Computed values

We ran DFT-r2SCAN on TlCeO(PO4) (#15) and found that its r2SCAN-calculated gap in the absence of spin-orbit effects is 1.71 eV.
When C15H9NO4 (#2) is calculated with DFT-r2SCAN, the r2SCAN-calculated gap in the absence of spin-orbit effects is 1.66 eV.
When Sr2CeZrO6 (P21/c) is calculated with DFT-r2SCAN, the r2SCAN-calculated gap in the absence of spin-orbit effects is 2.68 eV.
When La5Si3N9 (#64) is calculated with DFT-r2SCAN, the r2SCAN-calculated gap in the absence of spin-orbit effects is 2.29 eV.
When barium zincate (#152) is calculated with DFT-r2SCAN, the r2SCAN-calculated gap in the absence of spin-orbit effects is 2.85 eV.
When C7H4AgNO2S2 (#14) is calculated with DFT-r2SCAN, the r2SCAN-calculated gap in the absence of spin-orbit effects is 1.80 eV.
When sodium diselenide (#194) is calculated with DFT-r2SCAN, the r2SCAN-calculated gap in the absence of spin-orbit effects is 0.84 eV.
When C12H13BrO2 (#5) is calculated with DFT-r2SCAN, the r2SCAN-calculated gap in the absence of spin-orbit effects is 4.27 eV.
We ran DFT-r2SCAN on Cs2LiAlCl6 (#164) and found that its r2SCAN-calculated gap in the absence of spin-orbit effects is 5.55 eV.
We ran DFT-r2SCAN on Rb2K2ZnSb2 (#166) and found that its r2SCAN-calculated gap in the absence of spin-orbit effects is 1.24 eV.
When C5H5CuIN3O2 (#14) is calculated with DFT-r2SCAN, the r2SCAN-calculated gap in the absence of spin-orbit effects is 0.44 eV.
When BaNbO(IO3)5 (#9) is calculated with DFT-r2SCAN, the r2SCAN-calculated gap in the absence of spin-orbit effects is 3.34 eV. Measurements on BaNbO(IO3)5 (Cc) find a band gap of 3.64 eV.
When β-stannous pyrophosphate (#2) is calculated with DFT-r2SCAN, the r2SCAN-calculated gap in the absence of spin-orbit effects is 3.78 eV.
We ran DFT-r2SCAN on Na4GaIr3S8 (#166) and found that its r2SCAN-calculated gap in the absence of spin-orbit effects is 1.43 eV.
When Cs5H3At2 (#12) is calculated with DFT-r2SCAN, the r2SCAN-calculated gap in the absence of spin-orbit effects is 3.11 eV.
We ran DFT-r2SCAN on KYMgSe3 (#63) and found that its r2SCAN-calculated gap in the absence of spin-orbit effects is 2.81 eV.